InAl2Sb3 (indium aluminum antimonide) (space group I-4m2, no. 119) | PBE | cell volume V (Z = 2): 387.6 Å³
TiV2N3 (titanium vanadium nitride) (space group C2/m, no. 12) | r2SCAN | cell volume V: 220.6 Å³ | number of formula units Z: 4
La2AuSn2 intermetallic (space group C2/m, no. 12) | r2SCAN | cell volume V: 565.4 Å³ | number of formula units Z: 4
CuNbO3 (copper niobium oxide) (space group R-3c, no. 167) | PBEsol | cell volume V (hexagonal axes, 30 atoms): 327.2 Å³
AuGaTe2 (gold gallium telluride) (space group Ibam, no. 72) | r2SCAN+rVV10 | cell volume V: 458.1 Å³ | number of atoms in the cell: 16 | volume per atom: 28.63 Å³
CoCu2 intermetallic (space group Fm-3m, no. 225) | EAM (force field) | cell volume V: 170.5 Å³ | number of atoms in the cell: 12
HgZn3Se4 (space group P3m1) | r2SCAN | cell volume V (8 atoms): 194.5 Å³
Cu2ZnSiS2Se2 (space group Fmm2, no. 42) | BLYP | cell volume V: 683.8 Å³ | number of atoms in the cell: 32